CsCl-type CsBr; r2SCAN; cell volume V: 80.86 Å³; number of atoms in the cell: 2
MnCoFeNi5 (space group P4/mmm); PBE; volume of the unit cell (Z = 1): 89.84 Å³; volume per atom: 11.23 Å³
Ag2PtF6 (space group P-3m1); PET-MAD-S 1.6+D3(BJ) (machine-learned potential); volume of the conventional unit cell: 113.6 Å³; number of atoms in the cell: 9
NaGaTe2 (space group I-42d); MACE-MPA-0 (machine-learned potential); unit-cell volume (Z = 4): 552.1 Å³
Sc5Ge4 (space group Cmce); r2SCAN; conventional cell volume: 719.3 Å³; number of atoms in the cell: 36
Ba7Ca2Mn5O20 (space group C2); r2SCAN+U; volume of the conventional unit cell (68 atoms): 1006 Å³
CaNiGa2 (space group Cmcm); PBEsol; unit cell volume: 279.7 Å³; number of atoms in the cell: 16; volume per atom: 17.48 Å³
CrPtNi6 (space group Fmmm); SevenNet-l3i5 (machine-learned potential); unit-cell volume: 368.4 Å³; number of atoms in the cell: 32
AuAlO2 (space group P4/mmm); PBE+D3(BJ); unit-cell volume: 50.36 Å³; number of atoms in the cell: 4; volume per atom: 12.59 Å³
C8H4N4S2 (space group P21/c); r2SCAN+rVV10; cell volume (Z = 2): 415.8 Å³
C3Si5 (space group R3m); SevenNet-0 (machine-learned potential); cell volume V (hexagonal axes): 294.1 Å³; number of formula units Z: 3
Cd4ZnSTe4 (space group R3m); Stillinger-Weber (force field); volume of the conventional unit cell (hexagonal axes, 30 atoms): 925.6 Å³